Calculated properties

Compound, Space group, Method, Result
Ni₉IrPt₂, P4/mmm, DFT (r2SCAN), PDOS(E_F) of nickel 3d orbitals per eV per atom of Ni 1.27; PDOS(E_F) of iridium 5d orbitals per eV per atom of Ir 0.95; PDOS(E_F) of platinum 5d orbitals per eV per atom of Pt 0.47
zinc monoarsenide, Cm, DFT (r2SCAN), PDOS(E_F) of zinc 3d orbitals per eV per atom of Zn 0.005; PDOS(E_F) of arsenic 4s orbitals per eV per atom of As 0.005; PDOS(E_F) of arsenic 4p orbitals per eV per atom of As 0.16
Ti8AlBi2, C2/m, DFT (r2SCAN), PDOS(E_F) of titanium 3d orbitals per eV per atom of Ti 0.62; PDOS(E_F) of aluminum 3p orbitals per eV per atom of Al 0.11; PDOS(E_F) of bismuth 6s orbitals per eV per atom of Bi 0.016; PDOS(E_F) of bismuth 6p orbitals per eV per atom of Bi 0.11
Pd₅In, C2/m, DFT (r2SCAN), PDOS(E_F) of palladium 4d orbitals per eV per atom of Pd 0.72; PDOS(E_F) of indium 5s orbitals per eV per atom of In 0.084; PDOS(E_F) of indium 5p orbitals per eV per atom of In 0.18
Ba₃Ag₂In₄, C2/m, DFT (r2SCAN), PDOS(E_F) of barium 5d orbitals per eV per atom of Ba 0.60; PDOS(E_F) of silver 4d orbitals per eV per atom of Ag 0.054; PDOS(E_F) of indium 5s orbitals per eV per atom of In 0.052; PDOS(E_F) of indium 5p orbitals per eV per atom of In 0.85
La₂Pd₂Ag, P4/mbm, DFT (r2SCAN), PDOS(E_F) of lanthanum 5d orbitals per eV per atom of La 1.18; PDOS(E_F) of lanthanum 4f orbitals per eV per atom of La 0.099; PDOS(E_F) of palladium 4d orbitals per eV per atom of Pd 0.11; PDOS(E_F) of silver 4d orbitals per eV per atom of Ag 0.039
Y₅In₂As, I4/mcm, DFT (r2SCAN), PDOS(E_F) of yttrium 4d orbitals per eV per atom of Y 0.81; PDOS(E_F) of indium 5s orbitals per eV per atom of In 0.015; PDOS(E_F) of indium 5p orbitals per eV per atom of In 0.20; PDOS(E_F) of arsenic 4s orbitals per eV per atom of As 0.016; PDOS(E_F) of arsenic 4p orbitals per eV per atom of As 0.058
LaMgAl, Imma, DFT (r2SCAN), PDOS(E_F) of lanthanum 5d orbitals per eV per atom of La 0.74; PDOS(E_F) of lanthanum 4f orbitals per eV per atom of La 0.081; PDOS(E_F) of aluminum 3p orbitals per eV per atom of Al 0.30
Ca₂ZnGe₃, P6₃/mmc, DFT (r2SCAN), PDOS(E_F) of calcium 3d orbitals per eV per atom of Ca 0.087; PDOS(E_F) of zinc 3d orbitals per eV per atom of Zn 0.003; PDOS(E_F) of germanium 4s orbitals per eV per atom of Ge 0.031; PDOS(E_F) of germanium 4p orbitals per eV per atom of Ge 0.11
Sc₃RuC₄, Immm, DFT (r2SCAN), PDOS(E_F) of scandium 3d orbitals per eV per atom of Sc 0.28; PDOS(E_F) of ruthenium 4d orbitals per eV per atom of Ru 0.68; PDOS(E_F) of carbon 2p orbitals per eV per atom of C 0.23
Ta₅Ga₃, I4/mcm, DFT (r2SCAN), PDOS(E_F) of tantalum 5d orbitals per eV per atom of Ta 0.69; PDOS(E_F) of gallium 4s orbitals per eV per atom of Ga 0.012; PDOS(E_F) of gallium 4p orbitals per eV per atom of Ga 0.17
Hf₃Co₂Ga₄, P6̄, DFT (r2SCAN), PDOS(E_F) of hafnium 5d orbitals per eV per atom of Hf 0.40; PDOS(E_F) of cobalt 3d orbitals per eV per atom of Co 0.49; PDOS(E_F) of gallium 4s orbitals per eV per atom of Ga 0.010; PDOS(E_F) of gallium 4p orbitals per eV per atom of Ga 0.20
Co₂NiAl₃, P4/mmm, DFT (r2SCAN), PDOS(E_F) of cobalt 3d orbitals per eV per atom of Co 0.39; PDOS(E_F) of nickel 3d orbitals per eV per atom of Ni 0.41; PDOS(E_F) of aluminum 3p orbitals per eV per atom of Al 0.15
Nb₃V₂W₄, P3̄m1, DFT (r2SCAN), PDOS(E_F) of niobium 4d orbitals per eV per atom of Nb 0.67; PDOS(E_F) of vanadium 3d orbitals per eV per atom of V 0.96; PDOS(E_F) of tungsten 5d orbitals per eV per atom of W 0.60
YMg4Cu, Cmmm, DFT (r2SCAN), PDOS(E_F) of yttrium 4d orbitals per eV per atom of Y 1.12; PDOS(E_F) of copper 3d orbitals per eV per atom of Cu 0.073
Sc₂InS, R3̄m, DFT (r2SCAN), PDOS(E_F) of scandium 3d orbitals per eV per atom of Sc 0.76; PDOS(E_F) of indium 5s orbitals per eV per atom of In 0.020; PDOS(E_F) of indium 5p orbitals per eV per atom of In 0.27; PDOS(E_F) of sulfur 3p orbitals per eV per atom of S 0.032
Hf₂MnGa₆, C2/m, DFT (r2SCAN), PDOS(E_F) of hafnium 5d orbitals per eV per atom of Hf 0.60; PDOS(E_F) of manganese 3d orbitals per eV per atom of Mn 0.72; PDOS(E_F) of gallium 4s orbitals per eV per atom of Ga 0.033; PDOS(E_F) of gallium 4p orbitals per eV per atom of Ga 0.14
Lu3BC3, Cmcm, DFT (r2SCAN), PDOS(E_F) of lutetium 5d orbitals per eV per atom of Lu 0.15; PDOS(E_F) of lutetium 4f orbitals per eV per atom of Lu 0.004; PDOS(E_F) of boron 2p orbitals per eV per atom of B 0.013; PDOS(E_F) of carbon 2p orbitals per eV per atom of C 0.088
ZrRhZn, Cmcm, DFT (r2SCAN), PDOS(E_F) of zirconium 4d orbitals per eV per atom of Zr 0.69; PDOS(E_F) of rhodium 4d orbitals per eV per atom of Rh 0.27; PDOS(E_F) of zinc 3d orbitals per eV per atom of Zn 0.011
Ba₅Pd₂Au, I4/mcm, DFT (r2SCAN), PDOS(E_F) of barium 5d orbitals per eV per atom of Ba 0.71; PDOS(E_F) of palladium 4d orbitals per eV per atom of Pd 0.081; PDOS(E_F) of gold 5d orbitals per eV per atom of Au 0.042
V₂FeNi, P4/mmm, DFT (r2SCAN), PDOS(E_F) of vanadium 3d orbitals per eV per atom of V 1.39; PDOS(E_F) of iron 3d orbitals per eV per atom of Fe 0.44; PDOS(E_F) of nickel 3d orbitals per eV per atom of Ni 0.75
Sr₈CrRh₃O₁₆, I4̄2m, DFT (r2SCAN), PDOS(E_F) of strontium 4d orbitals per eV per atom of Sr 0.042; PDOS(E_F) of chromium 3d orbitals per eV per atom of Cr 1.39; PDOS(E_F) of rhodium 4d orbitals per eV per atom of Rh 1.46; PDOS(E_F) of oxygen 2p orbitals per eV per atom of O 0.24
Ti₅TaSn₂, P4̄m2, DFT (r2SCAN), PDOS(E_F) of titanium 3d orbitals per eV per atom of Ti 1.17; PDOS(E_F) of tantalum 5d orbitals per eV per atom of Ta 0.85; PDOS(E_F) of tin 5s orbitals per eV per atom of Sn 0.015; PDOS(E_F) of tin 5p orbitals per eV per atom of Sn 0.22
Co₂TiSn, P6₃/mmc, DFT (r2SCAN), PDOS(E_F) of cobalt 3d orbitals per eV per atom of Co 0.093; PDOS(E_F) of titanium 3d orbitals per eV per atom of Ti 0.49; PDOS(E_F) of tin 5s orbitals per eV per atom of Sn 0.006; PDOS(E_F) of tin 5p orbitals per eV per atom of Sn 0.062
Sc₅TiRu₆, Immm, DFT (r2SCAN), PDOS(E_F) of scandium 3d orbitals per eV per atom of Sc 0.42; PDOS(E_F) of titanium 3d orbitals per eV per atom of Ti 0.58; PDOS(E_F) of ruthenium 4d orbitals per eV per atom of Ru 0.58
Nb₄FeGe₃, I4/mcm, DFT (r2SCAN), PDOS(E_F) of niobium 4d orbitals per eV per atom of Nb 0.59; PDOS(E_F) of iron 3d orbitals per eV per atom of Fe 0.71; PDOS(E_F) of germanium 4s orbitals per eV per atom of Ge 0.007; PDOS(E_F) of germanium 4p orbitals per eV per atom of Ge 0.10
CaMg₂Pd₂, I4/mmm, DFT (r2SCAN), PDOS(E_F) of calcium 3d orbitals per eV per atom of Ca 0.27; PDOS(E_F) of palladium 4d orbitals per eV per atom of Pd 0.11
La₂Ni₃Zn₂, C2/m, DFT (r2SCAN), PDOS(E_F) of lanthanum 5d orbitals per eV per atom of La 0.67; PDOS(E_F) of lanthanum 4f orbitals per eV per atom of La 0.068; PDOS(E_F) of nickel 3d orbitals per eV per atom of Ni 0.30; PDOS(E_F) of zinc 3d orbitals per eV per atom of Zn 0.010
Au9In4, P-43m, DFT (r2SCAN), PDOS(E_F) of gold 5d orbitals per eV per atom of Au 0.038; PDOS(E_F) of indium 5s orbitals per eV per atom of In 0.055; PDOS(E_F) of indium 5p orbitals per eV per atom of In 0.17
Na₄Mn₃TaS₈, R3̄m, DFT (r2SCAN), PDOS(E_F) of manganese 3d orbitals per eV per atom of Mn 0.54; PDOS(E_F) of tantalum 5d orbitals per eV per atom of Ta 0.27; PDOS(E_F) of sulfur 3p orbitals per eV per atom of S 0.40
Ag2Au3Ga, C2/c, DFT (r2SCAN), PDOS(E_F) of silver 4d orbitals per eV per atom of Ag 0.050; PDOS(E_F) of gold 5d orbitals per eV per atom of Au 0.084; PDOS(E_F) of gallium 4s orbitals per eV per atom of Ga 0.12; PDOS(E_F) of gallium 4p orbitals per eV per atom of Ga 0.48
NbIr, P4/mmm, DFT (r2SCAN), PDOS(E_F) of niobium 4d orbitals per eV per atom of Nb 0.90; PDOS(E_F) of iridium 5d orbitals per eV per atom of Ir 0.41